DFT results

With r2SCAN+rVV10, we obtain for Cs2KSbBr6 in Fm-3m a magnetic moment of 0.00 μB/atom. With DFT (r2SCAN), we obtain for NaSrAg2As2 in P-3m1 a magnetic moment of 0.00 μB/atom. Calculations on FeAu(CN)3 in P2_1/m with DFT (r2SCAN) yield a magnetic moment of 0.00 μB/atom. With DFT (r2SCAN), we obtain for Ba3TaVO8 in R3m a magnetic moment of 0.00 μB/atom.